Computed values

r²SCAN run on Nb3 Pt2 Ti3 (#155) finished: small-sphere absorption in water over the 400–700 nm range = 12 μm²/μm³, small-sphere absorption in water over the 700–1350 nm range = 2.7 μm²/μm³
r²SCAN run on B2 Nb2 Ru5 Zr1 (#65) finished: small-sphere absorption in water over the 400–700 nm range = 6.2 μm²/μm³, small-sphere absorption in water over the 700–1350 nm range = 1.7 μm²/μm³
r²SCAN run on Zr2TaAl (P4/mmm) finished: small-sphere absorption in water over the 400–700 nm range = 12 μm²/μm³, small-sphere absorption in water over the 700–1350 nm range = 5.7 μm²/μm³
r²SCAN run on Ga6 Mg2 Sc1 (#191) finished: small-sphere absorption in water over the 400–700 nm range = 8.4 μm²/μm³, small-sphere absorption in water over the 700–1350 nm range = 2.9 μm²/μm³
r²SCAN run on Nb1 Ni3 Pd2 (#65) finished: small-sphere absorption in water over the 400–700 nm range = 9.0 μm²/μm³, small-sphere absorption in water over the 700–1350 nm range = 2.7 μm²/μm³
r²SCAN run on Pt1 Ta1 Zr2 (#123) finished: small-sphere absorption in water over the 400–700 nm range = 16 μm²/μm³, small-sphere absorption in water over the 700–1350 nm range = 4.1 μm²/μm³
r²SCAN run on Ir1 Nb2 V1 (#131) finished: small-sphere absorption in water over the 400–700 nm range = 9.5 μm²/μm³, small-sphere absorption in water over the 700–1350 nm range = 2.8 μm²/μm³
r²SCAN run on Bi3 Cu1 Ti2 (#115) finished: small-sphere absorption in water over the 400–700 nm range = 9.3 μm²/μm³, small-sphere absorption in water over the 700–1350 nm range = 4.4 μm²/μm³